{"formula": "pseudowollastonite-type YSiO2N", "sg": "C2/c, No. 15", "case": "V_Si center, site 8f at 0.22 0.46 0.12", "xc": "r2SCAN with HSE06 band edges", "remark": "further charges may be stable; By its imaginary polar vibration the perfect crystal would distort at 0 K, and these numbers are for the undistorted form", "zero phonon line (electron capture at charge -1) [eV]": 2.89, "relaxation energy (electron capture at charge -1) [eV]": 1.45, "mean phonon energy (electron capture at charge -1) [meV]": 97, "lower bound on the Huang Rhys factor (electron capture at charge -1)": 14.9, "classical barrier to nonradiative capture (electron capture at charge -1) [eV]": 0.36, "emission peak if radiative (electron capture at charge -1) [eV]": 1.44}
{"formula": "Pt3Sb", "sg": "I4/mmm", "case": "electrons", "xc": "HSE06 + spin-orbit coupling", "Seebeck coefficient at 900 K (doping 1e+18 per cm³) [μV/K]": -4, "Seebeck coefficient at 900 K (doping 1e+19 per cm³) [μV/K]": -4, "Seebeck coefficient at 900 K (doping 1e+21 per cm³) [μV/K]": -7}
{"formula": "ZnC4H4S4", "sg": "C2, No. 5", "xc": "PBEsol", "volume [Å³/atom]": 16.3}
{"formula": "Ba16LaCu7TaTe7O48", "sg": "P4/mmm, No. 123", "xc": "r2SCAN+U", "magnetic moment [μB/atom]": 0.00}
{"formula": "Rb2Ni2PtS4", "sg": "Fmmm", "xc": "r²SCAN", "formation energy [eV/atom]": -0.86}
{"formula": "C18H28Cl4N4O10S2Zn (010)", "sg": "P-1, No. 2", "case": "top layer 2 H (out of 3 H), then H (out of 3 H) and H", "xc": "r2SCAN+rVV10", "tensile surface stress averaged over directions [N/m]": 0.1}
{"formula": "LaPdBi", "sg": "P63mc, No. 186", "xc": "r2SCAN+rVV10", "colour CIELAB (L*)": 79, "colour CIELAB (a*)": -3, "colour CIELAB (b*)": 11, "colour CIELAB (C*)": 11}
{"formula": "La2FeIr2", "sg": "Immm, No. 71", "xc": "r2SCAN + spin-orbit coupling", "magnetic anisotropy constant [MJ/m³]": 1.83, "magnetic anisotropy energy [meV per magnetic atom]": 1.2}
{"formula": "LiAgI2Br6", "sg": "P-1, No. 2", "xc": "r2SCAN+rVV10", "energy above hull [meV/atom]": 56, "cohesive energy [eV/atom]": 2.07, "density [g/cm³]": 4.57, "formation energy with spin-orbit coupling [eV/atom]": -0.418}
{"formula": "Ti3Nb2Rh", "sg": "Cmmm, No. 65", "xc": "r²SCAN", "unscreened plasma energy of free electrons [eV]": 4.05, "least unscreened plasma energy over polarisations [eV]": 3.83, "lowest plasmon [eV]": 10.32, "plasmonic quality −ε1/ε2 at 633 nm": 0.15, "sunlight absorbed by an opaque piece [%]": 34, "daylight through a 10 nm film [%]": 16}
{"formula": "amorphous Sb34Te66", "xc": "r2SCAN+rVV10", "remark": "a learned potential made the glass", "density [g/cm³]": 5.92}
{"formula": "NbVO5 (001)", "sg": "P4/nmm, No. 129", "case": "top layer O, then Nb and 4 O", "xc": "r²SCAN", "outer atoms move out from slab middle (O) [Å]": 0.10}
{"formula": "Ba2GeI6", "sg": "R-3m, No. 166", "xc": "r2SCAN+D3(BJ)", "lowest optical phonon at the zone centre (negative if imaginary) [cm⁻¹]": -81.93}
{"formula": "LiInSn2Cl6", "sg": "R3, No. 146", "xc": "HSE06", "computed least direct gap [eV]": 3.14, "computed band gap with spin-orbit coupling [eV]": 3.01, "computed least direct gap with spin-orbit coupling [eV]": 3.05}
{"formula": "CrTeS", "sg": "P3m1, No. 156", "xc": "r2SCAN+rVV10", "states at the Fermi level [per eV per atom]": 0.36}
{"formula": "LaAg8In3", "sg": "P3m1, No. 156", "xc": "r²SCAN", "nearest neighbours (Ag–Ag) [Å]": 2.75, "nearest neighbours (Ag–In) [Å]": 3.12, "nearest neighbours (La–Ag) [Å]": 3.28}
{"formula": "La4ZnSn8", "sg": "Pmm2, No. 25", "xc": "r²SCAN", "states at Fermi level with spin-orbit coupling [per eV per atom]": 0.31}
{"formula": "WC-type NbN", "sg": "P-6m2", "case": "-3% uniaxial strain along [11-20]", "xc": "vdW-DF3-opt2", "lowest optical phonon at the zone centre (negative if imaginary) [cm⁻¹]": 527.2}
{"formula": "dolomite-type CaCo(CO3)2", "case": "at 300 K", "xc": "r2SCAN+U", "lattice thermal conductivity (a) [W/(m K)]": 6.0, "lattice thermal conductivity (b) [W/(m K)]": 6.0, "lattice thermal conductivity (c) [W/(m K)]": 5.0}
{"formula": "BaAu4Si", "sg": "Cmcm", "xc": "r²SCAN", "resistivity times mean free path along worst axis [×10⁻¹⁶ Ω m²]": 34.0}
{"formula": "Ni3Si", "sg": "Pm-3m", "case": "+2% biaxial strain in the (110) plane", "xc": "GFN1-xTB (tight binding)", "volume [Å³/atom]": 12.9}
{"formula": "Sc2Ni3Al9", "sg": "C2/c", "xc": "r²SCAN", "formation energy [eV/atom]": -0.59}
{"formula": "CuMgInTe3", "sg": "Cm, No. 8", "xc": "r²SCAN", "remark": "signs depend on the cell's orientation", "second-harmonic coefficient (d32) [pm/V]": 89.7, "second-harmonic coefficient (d11) [pm/V]": 84.3, "second-harmonic coefficient (d12) [pm/V]": -76.0, "second-harmonic coefficient (d13) [pm/V]": -55.0, "second-harmonic coefficient (d33) [pm/V]": -25.8, "second-harmonic coefficient (d31) [pm/V]": 10.3}
{"formula": "PdPt2Ga2", "sg": "R-3m, No. 166", "xc": "r²SCAN", "plasma frequency [eV]": 6.09, "rms Fermi velocity [×10⁵ m/s]": 10.4, "resistivity times mean free path [×10⁻¹⁶ Ω m²]": 14.3, "lowest plasma frequency [eV]": 4.70, "highest plasma frequency [eV]": 6.68, "resistivity times mean free path along best axis [×10⁻¹⁶ Ω m²]": 12.1}
{"formula": "H6Si2O", "sg": "P212121", "xc": "r2SCAN+rVV10", "electron mass (along c) [m_e]": 0.77, "electron mass (along b) [m_e]": 0.79, "electron mass (along a) [m_e]": 1.2}
{"formula": "K6O2IBr", "sg": "P4/mmm, No. 123", "xc": "r2SCAN+rVV10", "mean on site force constant (K) [N/m]": 35, "mean on site force constant (O) [N/m]": 70, "mean on site force constant (I) [N/m]": 27, "mean on site force constant (Br) [N/m]": 16}
{"formula": "CuAl5Se8", "sg": "P-42m", "case": "at 300 K", "xc": "r²SCAN", "lattice thermal conductivity within one 100 nm grain (a) [W/(m K)]": 3.8, "lattice thermal conductivity within one 100 nm grain (b) [W/(m K)]": 3.8, "lattice thermal conductivity within one 100 nm grain (c) [W/(m K)]": 1.7}
{"formula": "Pt5CdSi", "sg": "P4/mmm, No. 123", "xc": "PET-OMat-S (machine-learned potential)", "volume [Å³/atom]": 16.3}
{"formula": "Mg4ZnIn4", "sg": "I4/mmm, No. 139", "xc": "r²SCAN", "mean Bader charge (Mg) [e]": 1.38, "mean Bader charge (Zn) [e]": -1.05, "mean Bader charge (In) [e]": -1.12}
{"formula": "Y6Sn2TeSe3", "sg": "C2/m, No. 12", "xc": "r2SCAN+rVV10", "states at Fermi level with spin-orbit coupling [per eV per atom]": 0.30}
{"formula": "Cr3AlN2", "sg": "P63/mmc, No. 194", "xc": "r2SCAN+rVV10", "density of states within about 0.4 eV of the Fermi level [states/eV per atom]": 0.421, "spin polarisation near the Fermi level [%]": 6.47, "largest spin moment on one atom [μB]": 2.523}
{"formula": "TlNb2PS10", "sg": "Pc, No. 7", "xc": "r2SCAN and r2SCAN+rVV10", "static dielectric constant": 10.7}